{"formula": "C3H12NNaO8P2", "sg": "P-1", "xc": "r2SCAN+rVV10", "energy above the convex hull [meV atom⁻¹]": 109, "cohesive energy of the solid [eV/atom]": 4.32, "theoretical density [g/cc]": 1.93}
{"formula": "Ba(O2)5", "sg": "P4/mcc", "xc": "r2SCAN+rVV10", "energy above the convex hull [meV atom⁻¹]": 168, "cohesive energy of the solid [eV/atom]": 3.27, "theoretical density [g/cc]": 2.97}
{"formula": "Ba3AlN3", "sg": "P21/c", "xc": "DFT-r2SCAN", "energy above the convex hull [meV atom⁻¹]": 57, "cohesive energy of the solid [eV/atom]": 4.33, "theoretical density [g/cc]": 5.80}
{"formula": "LiBrO3", "sg": "P21", "xc": "r2SCAN+rVV10", "energy above the convex hull [meV atom⁻¹]": 92, "cohesive energy of the solid [eV/atom]": 2.97, "theoretical density [g/cc]": 3.03, "measured": "LiBrO3 (phase not stated): density = 3.62 g/cm³ (298 K, pycnometry)"}